{"formula": "KSrIn3P4", "sg": "No. 215", "xc": "DFT-PBEsol", "cell volume V (Z = 1) [Å³]": 265.0, "volume per atom [Å³]": 29.44}
{"formula": "rh-indium sesquioxide", "xc": "DFT-r2SCAN", "cell volume V (hexagonal axes) [Å³]": 382.5, "number of atoms in the cell": 30}
{"formula": "BeTiCl4", "sg": "Cmcm", "xc": "r2SCAN+U+rVV10", "cell volume V (Z = 4) [Å³]": 505.2}
{"formula": "hafnium titanate", "sg": "No. 18", "xc": "PET-OMat-S (machine-learned potential)", "cell volume V (12 atoms) [Å³]": 137.4, "volume per atom [Å³]": 11.45}
{"formula": "Sc2PdSi2", "sg": "No. 127", "xc": "SCAN", "cell volume V (Z = 2) [Å³]": 167.2}
{"formula": "Mg3Mn2HgSe6", "sg": "P3m1", "xc": "DFT-PBEsol", "remark": "not the ground state", "cell volume V (12 atoms) [Å³]": 312.4}
{"formula": "BaNi2P2O8", "sg": "No. 148", "xc": "DFT-PBEsol", "cell volume V (hexagonal axes) [Å³]": 461.4, "number of atoms in the cell": 39}
{"formula": "MnInAl2", "sg": "No. 139", "xc": "PET-OMat-S (machine-learned potential)", "cell volume V (Z = 2) [Å³]": 129.3}
{"formula": "CdLi4As2", "sg": "R-3m", "xc": "DFT-PBEsol", "cell volume V (hexagonal axes, Z = 3) [Å³]": 350.3}
{"formula": "rutile HfO2", "sg": "P42/mnm", "xc": "MACE-MPA-0 (machine-learned potential)", "cell volume V [Å³]": 76.42, "number of formula units Z": 2, "volume per atom [Å³]": 12.74}
{"formula": "D022 TaPd3", "xc": "AM05", "cell volume V (Z = 2) [Å³]": 118.9}
{"formula": "YHfP2", "sg": "No. 12", "xc": "r2SCAN+SOC", "cell volume V (Z = 2) [Å³]": 160.2}
{"formula": "Sn5Si2C", "sg": "No. 156", "xc": "TM", "cell volume V [Å³]": 203.5, "number of formula units Z": 1}
{"formula": "Ir3SbTe2", "sg": "No. 164", "xc": "r2SCAN+D4", "cell volume V [Å³]": 244.0, "number of atoms in the cell": 12}
{"formula": "CuInSbTe4", "sg": "No. 74", "xc": "DFT-HSE06", "cell volume V [Å³]": 854.4, "number of atoms in the cell": 28}
{"formula": "Mg2SnI6", "sg": "No. 160", "xc": "r2SCAN+rVV10", "cell volume V (hexagonal axes, 81 atoms) [Å³]": 2959, "volume per atom [Å³]": 36.53}
{"formula": "rock-salt BaS", "sg": "Fm-3m", "xc": "CHGNet 0.3.0 (machine-learned potential)", "cell volume V (8 atoms) [Å³]": 266.6}
{"formula": "lanthanum tantalate", "sg": "No. 141", "xc": "DFT-r2SCAN", "cell volume V (24 atoms) [Å³]": 397.3}
{"formula": "A15 Ti3Ir", "sg": "No. 223", "xc": "SevenNet-0 (machine-learned potential)", "cell volume V (Z = 2) [Å³]": 126.4, "volume per atom [Å³]": 15.81}
{"formula": "Ag3Cu", "sg": "No. 194", "xc": "DFT-r2SCAN", "cell volume V (Z = 2) [Å³]": 127.5, "volume per atom [Å³]": 15.94}
{"formula": "Fe3Mn3Pt2Ni2", "sg": "No. 6", "xc": "DFT-PBEsol", "cell volume V [Å³]": 120.6, "number of formula units Z": 1}
{"formula": "W2RuPt", "sg": "No. 47", "xc": "DFT-PBEsol", "cell volume V [Å³]": 59.26, "number of atoms in the cell": 4}
{"formula": "Cu4Sb", "sg": "No. 87", "xc": "DFT (LDA)", "cell volume V [Å³]": 132.1, "number of atoms in the cell": 10, "volume per atom [Å³]": 13.21}
{"formula": "NaGaBr2Cl2", "sg": "No. 63", "xc": "r2SCAN+rVV10", "cell volume V (24 atoms) [Å³]": 667.9, "volume per atom [Å³]": 27.83}